DFT results

| Crystal | Symmetry | Case | Functional | Remark | Result | expt. |
|---|---|---|---|---|---|---|
| Sc4TiN5 | I4/m | wavelength: 555, thickness: 200 | DFT-PBEsol | - | a* 1; color coordinate b* -4; CIELAB chroma C*_ab 4; total solar absorptance of a smooth, flat surface 60 %; daylight transmittance at a film thickness of 200 nm 1 %; photon-energy span of the hyperbolic band 0.00 eV | - |
| CuPdSbS3 (101) surface | P212121 | - | DFT-r2SCAN | - | E_surf 0.4 J m⁻² | - |
| TiAl3-type Pd3In | I4/mmm | biaxial ε_∥ = +1%, (110) plane | PET-OMAD-S (machine-learned potential) | - | softest optical mode frequency at q = 0 (negative if unstable) 124.4 1/cm | - |
| Rb2PuCl5 | Pnma | - | r²SCAN+rVV10 | - | energy separation to the next valence band of the same spin 0.00 eV; ΔE to VB top of opposite spin 2.10 eV | - |
| gadolinium(III) hydride | P63/mmc | - | DFT-r2SCAN | - | max. atomic-sphere spin moment m_s 6.81 Bohr magnetons | - |
| C9H10N2S | P-1 | - | r²SCAN+rVV10 | - | distance to the convex hull 184 meV per atom; cohesion energy 4.83 eV atom⁻¹; crystallographic density D_x 1.48 g/cc | - |
| C10H7Cu3I2N2S | C2/m | - | r²SCAN+rVV10 | - | unsigned quadrupole coupling constant (QCC) of S 28.0 MHz; highest-frequency S NQR line 14.0 MHz | - |
| HfNbC | Pmn21 | - | DFT-r2SCAN | - | surface energy γ of the lowest-energy face in its most stable termination at the carbon-rich limit 2.50 J m⁻²; Φ (lowest-energy face, lowest-energy termination, C-rich limit) 4.04 eV | - |
| RbCd4P2Bi | R-3m | - | optB86b-vdW | doubtful: it includes the strain energy of another functional's geometry | E_form -0.1 eV atom⁻¹ | - |
| Fr3Mn2Br8 | R-3m | - | DFT-HSE06 | - | calculated single-spin-channel band gap 5.56 eV | - |
| tetragonal SnO2(100) with a hexagonal BeO(11-20) overlayer, coincidence cell 2 | - | - | r²SCAN+rVV10 | - | interfacial work of separation 1.56 J m⁻²; shortest interatomic distance across the interface 1.55 Å; dipole potential step across the interface -0.892 eV | - |
| Pd5Bi2Sb2 | C2/m | - | DFT-r2SCAN | - | distance between the nearest palladium and antimony atoms 2.74 Å; distance between the nearest palladium and bismuth atoms 2.79 Å | - |
| dizinc stannate (3-1-21) surface | R-3 | - | r²SCAN+rVV10 | a learned potential puts a cut that couldn't be used 0.08 J/m² lower | semilocal electron affinity χ = E_vac − E_C 4.72 eV; semilocal ionisation potential IP = E_vac − E_V 6.42 eV | Zn2SnO4 (Fd-3m): surface electron affinity 4.33 eV, surface ionisation energy 7.94 eV |
| RbAsS2 | Cc | - | DFT-PBEsol | - | average volume per atom 31 Å3/atom | - |
| TlAlPAs | Pmm2 | lattice parameters set to InAlPAs values | DFT-HSE06 | - | calculated smallest direct gap 0.887 eV | - |
| SrZnNi(PO4)2 | P-1 | - | r²SCAN+U and HSE06 | - | high-frequency dielectric constant 2.91; ionic dielectric constant 5.62; n 1.71; linear birefringence 0.049; electronic zero-frequency reflectivity R(0) 0.068; electronic polarizability volume 14.2 Å³ per formula unit | - |